With OFR2, we obtain for AlMg₂ in C2/c, #15 a unit cell volume (12 atoms) of 236.5 Å³.

Calculations on wurtzite CdTe in P63mc with DFT-r2SCAN yield a unit cell volume of 141.1 Å³, a number of atoms in the cell of 4 and a volume per atom of 35.29 Å³.

With DFT-PBE, we obtain for D022 Al₃Nb a cell volume (8 atoms) of 127.8 Å³ and a volume per atom of 15.97 Å³.

With DFT-HSE06, we obtain for Ta₃HgO₇F₃ in Amm2, #38 a volume of the conventional unit cell of 392.0 Å³, a number of atoms in the cell of 28 and a volume per atom of 14.00 Å³.

With DFT-HSE06, we obtain for Hf2ZrRh in P4/mmm a volume of the unit cell of 79.46 Å³ and a number of atoms in the cell of 4.

With DFT-r2SCAN, we obtain for Co₂ThGe₂ in I4/mmm, #139 a unit-cell volume of 166.8 Å³ and a number of formula units Z of 2.

With rev-vdW-DF2, we obtain for GaIrLaSi in Cmcm, #63 a unit cell volume of 326.9 Å³ and a number of formula units Z of 4.

Calculations on Ga₃SbAs₂ in Imm2, #44 with r2SCAN+rVV10 yield a unit-cell volume (12 atoms) of 292.4 Å³.

Calculations on Ge2SSe in Amm2 with DFT (LDA) yield a cell volume V (8 atoms) of 163.4 Å³ and a volume per atom of 20.43 Å³.

With HSE06+D3, we obtain for HfSnS3 in P21/m a cell volume V of 230.9 Å³, a number of atoms in the cell of 10 and a volume per atom of 23.09 Å³.

With r2SCAN+rVV10, we obtain for TlMgCa in Pnma, #62 a unit-cell volume of 324.0 Å³ and a number of formula units Z of 4.

With DFT (LDA), we obtain for ZnSnMgO₃ in P4mm, #99 a unit cell volume of 181.7 Å³ and a number of formula units Z of 2.

With DFT-r2SCAN, we obtain for Na3Cd2RhO6 in C2/m a volume of the unit cell of 292.8 Å³ and a number of atoms in the cell of 24.

With HISS, we obtain for SrMg2Hg2 in I4/mmm a unit cell volume (Z = 2) of 269.5 Å³ and a volume per atom of 26.95 Å³.

With DFT-r2SCAN, we obtain for Sc₂Ti₆N in P-3m1, #164 a unit cell volume of 155.2 Å³ and a number of formula units Z of 1.

With DFT-r2SCAN, we obtain for IrMgGe in Pnma, #62 a unit cell volume of 196.0 Å³ and a number of formula units Z of 4.